First-principles data

compound, symmetry, system, theory, result
K2Mn2(P2O7)F2, Pbcn, -, r2SCAN+U, hole eff. mass (c direction) 4.2 m_e
HgCd2In2Br6, P2/m, -, r2SCAN+rVV10, In 5p PDOS per atom integrated over occupied states 1.5; Br 4p PDOS per atom integrated over occupied states 5.5; occupied Br 4p band center relative to the Fermi level -4.01 eV
arsenopyrite-type RuSbS, -, "(100) face, S-terminated, with Ru beneath", r²SCAN, change in distance of the outermost S atoms from the slab midplane on relaxation -0.15 Å
Ba3Sn2O7, Cmmm, p-type transport, HSE06 with spin–orbit coupling, "Seebeck coefficient (1e+18 cm⁻³ doping, 600 K) 778 uV/K; Seebeck coefficient (1e+19 cm⁻³ doping, 600 K) 580 uV/K; Seebeck coefficient (1e+20 cm⁻³ doping, 600 K) 386 uV/K; Seebeck coefficient (1e+21 cm⁻³ doping, 600 K) 216 uV/K"
Zr3Ir6Si5, Pmmn, -, r²SCAN, Zr 4d PDOS at EF (states/eV/Zr atom) 0.74; Ir 5d PDOS at EF (states/eV/Ir atom) 0.35; Si 3p PDOS at EF (states/eV/Si atom) 0.20
Sr3C3H2, Cmcm, -, r²SCAN, computed Eg^dir 1.56 eV
Eu2NbVO6, P21/c, -, r2SCAN+U, average net Bader charge per Eu atom 1.77 e; average net Bader charge per Nb atom 2.75 e; average net Bader charge per V atom 1.80 e; average net Bader charge per O atom -1.35 e
V4S9Br4, P4/nmm, -, r2SCAN+rVV10, bulk modulus B0 17 GPa